First-principles data

At the r2SCAN+U level, Sr2PuO5 (C2/c) shows a nearest-neighbour Pu–O distance of 1.94 Å and a nearest-neighbour Sr–O distance of 2.45 Å.
According to DFT-HSE06, BaLuP2O8 (P-3m1) (at 8 GPa) has a density of states within about 0.4 eV of the Fermi energy of 0.581 states/eV per atom.
At the DFT-PBEsol level, Ge4C (R3m) shows a minimum optical phonon frequency ω_min at the Γ point (imaginary modes negative) of 48.44 cm⁻¹.
At the DFT-PBEsol level, CaLiIn₅ (#123) shows a volume of 23.9 A^3/atom.